Simulation summary

At the r²SCAN+rVV10+SOC level, SrRuO3 (SRO) (#186) (at p = 15 GPa) shows a near-Fermi-level density of states (DOS, window half-width ≈ 0.2 eV) of 0.647 states/eV per atom.
At the rSCAN level, TiRu3 (#221) (using the TiCo3 cell parameters) shows a near-Fermi-level density of states (DOS, window half-width ≈ 0.2 eV) of 0.781 states/eV per atom and a Fermi velocity averaged over the Fermi surface of 6.112 10⁵ m/s.
According to vdW-DF3-opt2, the MgY2S3(001) surface (#139) (8.2 Å thin film) has a near-Fermi-level density of states (DOS, window half-width ≈ 0.2 eV) of 0.556 states/eV per atom.
According to revTPSS, Ba2IrAu (#160) (+2.4% equibiaxial strain in (0001)) (remark: doubtful: the average over energy may be far from the value at the Fermi level itself, and can even change the other way) has a near-Fermi-level density of states (DOS, window half-width ≈ 0.2 eV) of 0.722 states/eV per atom.